Calculated properties

Na2MgIrO4 (P2/m, monoclinic), N-for-O substitution (6-fold site), 4.17% N by r2SCAN => unit cell dimension a 5.250 Å, unit cell dimension b 3.137 Å, lattice parameter c 5.547 Å, average bond length at the dopant site (6 nearest neighbors) 2.258 Å, atomic volume change ΔΩ/Ω0 0.592 %
CsFe3(SeO3)2F6 (P-3m1, trigonal) by r2SCAN+U => convex hull distance ΔE_hull 0.0 meV/atom, theoretical density 4.03 g/cm3
TiNbMoCu (F-43m, cubic), -0.5% biaxial strain in the (001) plane by HSEsol => theoretical band gap 0.0 eV
Rb2Pa2NpSe6 (C2/m, monoclinic) by r2SCAN+rVV10 => enthalpy of formation -1.6 eV per atom